According to optB86b-vdW, BaSe3 (space group Cmcm) has a relative energy vs. the P-421m polymorph of 96.83 meV atom⁻¹.